Formula, Symmetry, Method, Bulk modulus [GPa]
BCo₂NiSc, P4/mmm, r2SCAN meta-GGA, 151
Co₂Pd₄Sc₃Sn₃, I4/mmm, r2SCAN meta-GGA, 133